Computed values

When the neutral Vac_Cl defect in a sheet of LuHCl (24-atom cell) is calculated with hybrid DFT (HSE06), the calculated gap between filled and empty levels is 0.000 eV.
We ran hybrid DFT (HSE06) on stannite Cu2CdGeTe4 and found that its calculated gap between filled and empty levels is 0.754 eV.
When the Au_Hg defect in HgAlSCl (space group P3m1, No. 156) (1 in 9) is calculated with rVV10, the calculated gap between filled and empty levels is 0.000 eV.
We ran hybrid DFT (HSE06) on Gd substituting for W in Ba3W2O9 (space group R-3c) (1 in 4) and found that its calculated gap between filled and empty levels is 2.428 eV, its net spin moment of the cell is 4 μB and its largest spin moment on one atom is 6.863 μB.
When Br substituting for S (3-fold site) in Ag2Cr2SiS6 (space group C2/m) (1 in 18) is calculated with DFT (PBEsol) (remark: not the ground state), the calculated gap between filled and empty levels is 0.000 eV.
We ran TM on Ba2SrNBi (space group P2/m, No. 10) and found that its calculated gap between filled and empty levels is 0.000 eV.